First-principles data

In the lab, Ba3(PO4)2 (R-3m) shows a density of 5.25 g/cm³. With DFT-r2SCAN, we obtain for Ba3(PO4)2 (P21/c) an energy above the convex hull of 120 meV atom⁻¹, an energy of cohesion of 5.77 eV per atom and a theoretical density of 3.82 g/cc.
Calculations on Sr₃CePu₂N₆ (C2/m) with r2SCAN shifted to the HSE06 gap yield a theoretical excess of the optical onset over the energy gap of 0.00 eV, a direct absorption onset at α = 10 μm⁻¹ of 1.86 eV, an α_dir(589 nm) of 17 per μm and an ideal solar cell efficiency η (thickness L = 0.5 μm, direct absorption) of 33.2 %.
Calculations on CsCl-type CoSi (Pm-3m) (-0.8% uniaxial strain along [001]) with rSCAN yield a magnetic moment per atom of 0.46 μB/atom.
With DFT-r2SCAN, we obtain for CrIr₂Pd (R3̄m) a paramagnetic Curie–Weiss temperature of -1140 K.
With DFT-HSE06, we obtain for F on S's site in Cd5SeS4 (R3m) (site 3a at 0 0 0.25) a (+1/0) CTL above the VBM of 1.69 eV and a (+1/0) CTL below the CBM of 0.03 eV.
With DFT-r2SCAN, we obtain for monoclinic calcium pyroniobate a hole effective mass at 11° from the a* axis of 6.4 m0, an effective hole mass along a direction tilted 11° from the c axis of 11 m0 and a hole effective mass along [010] of 13 m0.
With DFT-r2SCAN, we obtain for Sr₃W₂N₆(103) surface (I4/mmm) (terminated by Sr over 2 N) an E_surf of 1.58 J/m².
With DFT-r2SCAN, we obtain for La₂IrAu₃Al₄ (P4̄m2) a nearest-neighbour bond length d(Au–Al) of 2.54 Å, a nearest-neighbour bond length d(Ir–Al) of 2.54 Å and a nearest-neighbour bond length d(La–Au) of 3.35 Å.
Calculations on Ga2Se3 (I41md) (at 600 K) with r2SCAN+rVV10 yield a phononic part of the thermal conductivity of 1.2 W m-1 K-1, a lattice contribution to thermal conductivity in the isotopically pure limit of 1.2 W m-1 K-1, a κph with boundary scattering for 100 nm grains of 0.87 W m-1 K-1, a phonon thermal diffusivity of 0.83 mm²/s, a volumetric specific heat at constant volume of 1.49 MJ/(m³ K) and a Cv-weighted anharmonic phonon linewidth as % of frequency of 4.3.
Calculations on Ti₂NbCN₂ (P6₃mc) with DFT-r2SCAN yield a theoretical density of 6.27 g/cc, a signed distance to the hull of all other phases (positive above) of 52 meV atom⁻¹, an energy of cohesion of 6.96 eV per atom and a density of states at the Fermi level of 0.31 per eV per atom.
Calculations on NiSeO₂ (P1) with r2SCAN+U yield a frequency of the highest phonon mode of 823 1/cm, a highest LO phonon frequency at Γ of 821 1/cm, a mean phonon frequency of 303 1/cm, a Debye temp. (from avg. phonon frequency) of 581 K, a maximum phonon gap of 37 1/cm and a ZPE of 56.3 meV atom⁻¹.
Calculations on Hf₃Co₂IrGa₃ (P6̄2m) with DFT-r2SCAN yield a volume dependence of the magnetic moment, ∂ln m/∂ln V of 2.96 and a B of 159 GPa.
Calculations on Y₄BiS₂ (Cmcm) with r2SCAN+rVV10 yield a sulfur 3p occupation number per atom of 4.6 and a sulfur 3p band centre (filled states only, Fermi level at zero) of -5.39 eV.
Calculations on RhPdAgIn(110) surface (F4̄3m) (4.5 Å film) with DFT-r2SCAN yield a work function of 4.64 eV.
With r2SCAN+rVV10, we obtain for C₁₈H₁₆O₃ (P1̄) a hole mass along an axis tilted 18° from [111] of 24 m0 and a hole mass along an axis tilted 11° from [111̄] of 32 m0.
With PBEsol+D3(BJ), we obtain for Mg₃CdS₄ (R3̄m) a theoretical minimum vertical band gap of 2.242 eV.
Calculations on VCrRh₂ (P4/mmm) with DFT-r2SCAN yield an interband contribution to ε2 at 3 eV of 21 and an interband contribution to ε2 at 5 eV of 9.5.
With DFT-r2SCAN, we obtain for La2NiAl6Si4 (R-3m) an interband contribution to ε2 at 0.5 eV of 20, an interband contribution to ε2 at 0.75 eV of 25, an interband contribution to ε2 at 1 eV of 19, an interband contribution to ε2 at 1.25 eV of 16, an interband contribution to ε2 at 1.5 eV of 18 and an interband contribution to ε2 at 2 eV of 18.
With DFT-r2SCAN, we obtain for V2PdPt3 (Pmm2) a mean atoms-in-molecules (AIM) basin volume for V of 9.6 Å³, a mean atoms-in-molecules (AIM) basin volume for Pd of 15.4 Å³ and a mean atoms-in-molecules (AIM) basin volume for Pt of 17.5 Å³.
Calculations on GeSi₂ (P3m1) (-2.4% uniaxial strain along [0001]) with WC yield an E(ε) − E(0) of 6.414 meV atom⁻¹ and an axial stress under uniaxial loading (tensile positive) of -4.067 GPa.
With DFT-r2SCAN, we obtain for Al₂₀Si₄P₁₅ (Pmma) a theoretical density of 2.29 g/cc, a signed distance to the hull of all other phases (positive above) of 77 meV atom⁻¹, an energy of cohesion of 4.12 eV per atom and a density of states at the Fermi level of 0.13 per eV per atom.
Measurements on Zn2SiO4 (willemite, R-3) find a Debye temperature of 815 K (298 K, calorimetric, effective value from heat capacity at room temperature). With SOGGA, we obtain for Zn₂SiO₄ (zinc silicate) (P3̄m1) an elastic Debye temperature θD of 424.2 K.
Calculations on SrPdP (P2₁3) with DFT-r2SCAN yield a volume per atom of 22.1 Å^3/atom.
Calculations on Hg₃MnS₂F₆ (P3̄m1) with r2SCAN+U+rVV10 shifted to the HSE06 gap yield a zero-frequency electronic refractive index of 2.03, a high-frequency relative permittivity of 4.11, an index of refraction at 589 nm of 2.09, a long-wavelength Δn of 0.207, a 589 nm birefringence of 0.232 and an Abbe number (νd) of 23.
Calculations on Rb2Tl2Cl5 (Ima2) with r2SCAN+rVV10 yield a rubidium 4p occupation number per atom of 6.0, a rubidium 4p band centre (filled states only, Fermi level at zero) of -10.81 eV, a thallium 6s occupation number per atom of 1.7, a thallium 6s band centre (filled states only, Fermi level at zero) of -4.64 eV, a thallium 6p occupation number per atom of 1.0 and a chlorine 3p occupation number per atom of 5.5.
Calculations on CoNiGa₂ (P4/mmm) with DFT-r2SCAN yield a Ni quadrupolar coupling constant CQ (absolute value) of 1.57 MHz, a highest nuclear quadrupole resonance frequency of nickel of 0.787 MHz, a Vzz at the Ga nucleus of 1.11 ×10²¹ V/m², a ηQ(Ga) of 0.35, a Ga quadrupolar coupling constant CQ (absolute value) of 4.58 MHz and a highest nuclear quadrupole resonance frequency of gallium of 2.34 MHz.
Calculations on Bi at the Sb position in Hf₆GaSb₂ (P6̄2m) (1 in 6) with optB88-vdW yield a DOS within ~0.4 eV of EF of 0.394 states/eV per atom.
Calculations on ScNbSi (I4/mmm) with DFT-r2SCAN yield a scandium 3d occupation number per atom of 1.8, a scandium 3d band centre (filled states only, Fermi level at zero) of -1.58 eV, a niobium 4d occupation number per atom of 4.3, a niobium 4d band centre (filled states only, Fermi level at zero) of -2.12 eV, a silicon 3p occupation number per atom of 3.2 and a silicon 3p band centre (filled states only, Fermi level at zero) of -2.65 eV.
Calculations on Na₃Ba₃Bi₂As (P6̄2m) with r2SCAN+rVV10 yield an arsenic 4s occupation number per atom of 1.8, an As 4s-band center vs. VBM (occupied states) of -9.35 eV, an arsenic 4p occupation number per atom of 4.8 and an As 4p-band center vs. VBM (occupied states) of -1.30 eV.
Calculations on KGaGe (P6̄m2) with DFT-r2SCAN yield a theoretical band gap Eg of 0.32 eV.
With DFT-r2SCAN, we obtain for NaTlSnF₆ (P312) an effective mass of electrons in the (001) plane of 0.78 m0 and an effective mass of electrons along the crystallographic c axis of 0.66 m0.
With DFT-r2SCAN, we obtain for BaCaV₂Ni₂Sb₄ (C222) a magnetic moment per atom of 0.31 μB/atom.